First-principles data

Task: estimate the r²SCAN with spin–orbit coupling result for holes in tetragonal neodymium iridium silicide (NdIrSi₃) (I4mm, No. 107) (remark: The undoped crystal's own electrons and holes change the coefficient by 10 μV/K or more up to 10²¹ per cm³ at 300 K, up to 10²¹ at 600 K and up to 10²¹ at 900 K, and the second set's often at heavier doping and lower temperature too. Those values hang on the overlap, and on giving electrons and holes the same relaxation time. In the DFT code and without spin-orbit coupling, HSE06 gives these bands no gap).
Answer: Seebeck coefficient (1e+18 cm⁻³ doping, 600 K) 4 uV/K, Seebeck coefficient (1e+19 cm⁻³ doping, 600 K) 4 uV/K, Seebeck coefficient (1e+20 cm⁻³ doping, 600 K) 4 uV/K and Seebeck coefficient (1e+21 cm⁻³ doping, 600 K) 6 uV/K

Q: What does HSE give for cadmium silicon diphosphide chalcopyrite?
A: The calculated lowest direct bandgap is 2.027 eV.
As measured, it has a smallest direct gap of 2.75 eV (chalcopyrite, 300 K, electroreflectance).

Q: What does r²SCAN+U give for monoclinic manganese iron oxide (MnFe₂O₅) (C2/c, No. 15)?
A: The calculated bandgap energy is 1.27 eV.

Q: What does r²SCAN give for tetragonal lanthanum gallium oxide (La₃GaO) (P4/mmm, No. 123)?
A: The ratio of absorption cross-section to particle volume for a small sphere suspended in water at wavelengths of 400 to 700 nm is 21 μm²/μm³ and the ratio of absorption cross-section to particle volume for a small sphere suspended in water at wavelengths of 700 to 1350 nm is 5.2 μm²/μm³.

Task: estimate the GGA-PBEsol result for monoclinic KRbCd₂Ir₂Cl₁₂ (C2, No. 5) (-1% [100] uniaxial strain) (remark: doubtful).
Answer: mh* (harmonic average over directions) 2.688 m_0

Task: estimate the MACE-MPA-0 (machine-learned potential) result for monoclinic Ag₂HgSiS₃Te (Cm, No. 8).
Answer: lowest optical phonon frequency at Γ (imaginary shown as negative) 11.81 cm⁻¹

Task: estimate the PET-OMAD-S (machine-learned potential) result for AlSnS2 (R-3m).
Answer: elastic stiffness coefficient c11 103.9 GPa, elastic stiffness coefficient c12 49.51 GPa, elastic stiffness coefficient c13 22.00 GPa, elastic stiffness coefficient c33 218.4 GPa and elastic stiffness coefficient c44 -24.51 GPa

Task: estimate the r²SCAN+rVV10 result for trigonal copper gold telluride (CuAuTe₃) (P3m1, No. 156).
Answer: atomic volume 25.9 Å3/atom

Q: What does HSE give for Ge in place of Si at the interface of ScSi(010) on Si(001) (1.69×10¹⁴ per cm²) (remark: an idealized interface; the same calculation in r2SCAN failed its lab check)?
A: The relative energy E_rel on an interior Si lattice site (main interface site taken as zero) is 0.14 eV, the energy difference ΔE (substitutional site in the 3rd Si atomic plane minus main interfacial site) is 0.18 eV, the energy change on moving the impurity from the main interface site to a substitutional site in the first silicon atomic layer is 0.00 eV, the energy on the Si site in the third ScSi atomic layer relative to the main interface site is 0.08 eV and the energy at the Si site in bulk ScSi relative to the main interface site is 0.08 eV.

Q: What does r²SCAN+U+rVV10 give for Fe2OsBr8 (C2/m)?
A: The Fe 3d electron count per atom (filled states) is 6.2, the centroid of the occupied Fe 3d PDOS (E_VBM = 0) is -3.89 eV, the Os 5d electron count per atom (filled states) is 6.3, the centroid of the occupied Os 5d PDOS (E_VBM = 0) is -2.98 eV, the Br 4p electron count per atom (filled states) is 5.4 and the centroid of the occupied Br 4p PDOS (E_VBM = 0) is -2.55 eV.

Q: What does GW (G0W0@r²SCAN) give for triclinic indium gallium oxide (InGa₇O₁₂) (P1̄, No. 2)?
A: The Z factor at the valence band edge is 0.78, the Z(CBM) is 0.84 and the calculated band gap with SOC is 4.60 eV.

Task: estimate the r²SCAN result for triclinic aluminum niobium oxide (Al₃NbO₆) (P1, No. 1).
Answer: calculated bandgap energy 1.98 eV